Computed values

Crystal & Space group & System & Method & Remark & Electron v$_d$,max [10⁷ cm/s] & Applied field needed to bring electrons to 90% of their highest drift velocity [kV/cm] & (v$_{peak}$ − v$_d$(2E_peak))/v$_{peak}$ for electrons [%] & Electron drift velocity at 100 kV/cm [10⁷ cm/s] & Average electron energy at 100 kV/cm [eV] & Mean electron velocity over the first 50 nm of travel (E = 100 kV/cm) [10⁷ cm/s] \\
\hline
KInP & C2/m, No. 12 & bands: hse06, direction: fastest, kelvin: 300, field: 100, length: 50, screening: 0.078 & ensemble Monte Carlo (on r2SCAN's valleys corrected by HSE06, with an input set by hand) & with an input chosen by hand, with couplings borrowed from higher states & 1.17 & 88 & 17 & 1.13 & 0.138 & 1.14 \\